Task: estimate the r²SCAN+rVV10 result for potassium strontium cerium telluride (K2SrCeTe4) (P2/m).
Answer: formation energy -1.6 eV/atom

Q: What does HSE06 give for the (Si(Ga) + N(As)) complex in gallium arsenide (GaAs)?
A: The transition level above valence band (+1/-1) is 1.18 eV and the transition level below conduction band (+1/-1) is 0.17 eV.

Q: What does PBEsol give for the Mg-Nb-Pd compound Mg2NbPd3 (P4/mmm)?
A: The volume is 16 Å³/atom.

Task: estimate the r²SCAN+U result for Ni2Ge3O8 (C2/m).
Answer: field gradient Vzz (Ni) 4.02 ×10²¹ V/m², field gradient's asymmetry (Ni) 0.12, quadrupole coupling size (Ni) 15.8 MHz and highest NQR line (Ni) 7.90 MHz

Task: estimate the r²SCAN result for the (312) facet of tetragonal dimolybdenum boride.
Answer: surface energy 3.2 J/m2

Task: estimate the r²SCAN result for Ti4AuN2S (P-6m2).
Answer: absorption of a small sphere in water (400 to 700 nm) 18 μm²/μm³ and absorption of a small sphere in water (700 to 1350 nm) 4.9 μm²/μm³

Task: estimate the r²SCAN+rVV10 result for the (100) facet of InSeO5H (P-1) (remark: about 0.9 eV less on a face of like energy).
Answer: surface semilocal ionisation energy 9.82 eV and surface semilocal electron affinity 6.23 eV

Q: What does r²SCAN give for the Ca-Sc-Au-Ga compound CaScAu2Ga2 (P-3m1) (under 4 GPa)?
A: The lattice constant a is 4.431 Å, the lattice constant c is 6.755 Å, the density is 8.941 g/cm³, the mean distance to the nearest neighbour is 2.728 Å, the shortest distance from Sc to its first shell of neighbours is 2.934 Å and the longest distance from Sc to its first shell of neighbours is 2.945 Å.

Task: estimate the r²SCAN result for the La-Ir-Pt compound LaIrPt (Imma).
Answer: calculated band gap with spin-orbit coupling 0.00 eV

Task: estimate the r²SCAN with HSE06 band edges result for Ge (110) with a NbPt2 overlayer (remark: this method failed its lab check).
Answer: electron barrier 0.75 eV and hole barrier -0.09 eV

Task: estimate the r²SCAN result for Au2BaGeS4 (C2221).
Answer: gap slope with pressure -129 meV/GPa, calculated gap slope with log volume 4.06 eV, calculated least direct gap slope with log volume 3.62 eV and hydrostatic bulk modulus 31.5 GPa

Q: What does r²SCAN give for calcium zinc zirconium sulfide (Ca2ZnZrS5) (Cmc21)?
A: The volume is 21 Å³/atom.

Q: What does r²SCAN+rVV10 give for the (100) facet of strontium gold antimonide (SrAu2Sb2) (P21/m) (remark: perhaps lowered by a distortion)?
A: The surface energy is 0.6 J/m2.

Q: What does r²SCAN+rVV10 give for melt-quenched amorphous Ti22.6Nb9.2O68.2 (remark: a learned potential made the glass)?
A: The electronic dielectric constant is 5.34 and the static dielectric constant is 30.9.

Q: What does BEEF-vdW give for the Cu-In-Au-Sn compound Cu2InAuSn2 (P-4m2)?
A: The formation energy is 0.0 eV/atom.

Task: estimate the r²SCAN+rVV10 result for Fd-3m LaNi2 (110) on Pnma GdGaO3 (100) (remark: this method failed a lab check: work of separation).
Answer: work of separation 2.33 J/m²

Q: What does r²SCAN shifted to the HSE06 gap give for copper aluminum hafnium sulfide (CuAlHfS4) (Imma)?
A: The calculated onset above band gap is 0.08 eV, the onset of direct absorption at 10 per μm is 2.77 eV, the direct absorption at 589 nm is 8.2 per μm and the efficiency of an ideal solar cell 0.5 μm thick by direct absorption is 30.3 %.

Task: estimate the r²SCAN result for the (110) facet of Ir-Ni-Cu compound IrNiCu2 (P4mm) (slab thickness = 9.2 Å).
Answer: surface energy 2.4 J/m2

Task: estimate the r²SCAN result for interstitial N in Y2Ir2Si (C2/c) (remark: in a cell of 20 atoms).
Answer: binding energy of one added N atom 1.45 eV and volume that one added N atom takes up 5.2 Å³

Task: estimate the PBEsol result for the Nb-Cu compound NbCu2 (I4/mmm).
Answer: resistivity at 300 K 16 μΩ cm

Q: What does r²SCAN give for cerium thioborate (CeBS3) (Pna21) (600 K)?
A: The frequency below which heat is carried (50%) is 40 cm-1 and the frequency below which heat is carried (90%) is 101 cm-1.

Task: estimate the r²SCAN result for vanadium iridium germanide (VIrGe) (F-43m).
Answer: lowest optical phonon at the zone centre (negative if imaginary) 218.9 cm⁻¹, mean lattice thermal conductivity at 300 K 33.58 W/(m K) and mean lattice thermal conductivity at 300 K with a single isotope of each element 34.50 W/(m K)

Task: estimate the r²SCAN result for the Ti-Rh-In compound Ti3Rh2In3 (P-62m).
Answer: field gradient Vzz (In) -8.98 ×10²¹ V/m², field gradient's asymmetry (In) 0.49, quadrupole coupling size (In) 168 MHz and highest NQR line (In) 27.4 MHz

Task: estimate the r²SCAN with HSE06 band edges result for the Te(Sn) defect in SnSrTeO6 (P312) (at the chemical potential limit most favorable to the defect) (remark: further charges may be stable).
Answer: formation energy with Fermi level at valence band top (charge +2) -4.59 eV and formation energy with Fermi level at valence band top (charge +1) -1.84 eV

Q: What does r²SCAN give for pyrite-type manganese diselenide?
A: The Curie Weiss temperature is -543 K.
In the lab, it shows a Curie-Weiss temperature of -483 K.

Q: What does Meep, on r²SCAN+rVV10 give for GdNiSi3 (Cmmm)?
A: The wire-grid extinction ratio at 193 nm is 20.9 dB and the wire-grid transmittance at 193 nm is 33 %.

Q: What does r²SCAN+rVV10 give for the Ni (001)/Sr-terminated SrZrO3 (101) (orthorhombic perovskite type) interface?
A: The spacing is 2.38 Å.

Task: estimate the r²SCAN+rVV10 result for Ba3AgI2 (C2/m).
Answer: energy above hull 18 meV/atom, cohesive energy 3.24 eV/atom, density 5.06 g/cm³ and formation energy with spin-orbit coupling -1.107 eV/atom

Q: What does r²SCAN+U+rVV10 give for MnC5O5I (Cmcm)?
A: The distance to the next valence band is 0.00 eV.

Task: estimate the PBE result for LuCd4O10B3 (Cm).
Answer: formation energy -2.0 eV/atom

Q: What does r²SCAN give for the Ca-Ni-Zn compound CaNi4Zn (F-43m)?
A: The colour CIELAB (L*) is 85, the colour CIELAB (a*) is -3, the colour CIELAB (b*) is 9 and the colour CIELAB (C*) is 10.

Q: What does r²SCAN give for the Bi–vacancy pair moving on the Si sublattice in 3C-silicon carbide (F-43m) (q=-1, unpaired electrons: 2) (remark: The final single points moved r2SCAN's barrier by +0.19 eV, so it depends on the k-points, or on which electronic state a run finds; At the lowest form or the saddle a carrier is only weakly bound, and spreads over much of the supercell; In HSE06 the form with 0 unpaired electrons is 0.09 eV lower, and its own barrier is 4.93 eV)?
A: The migration barrier (in all three dimensions) is 4.32 eV and the top of the highest hop in which the guest moves is 2.90 eV.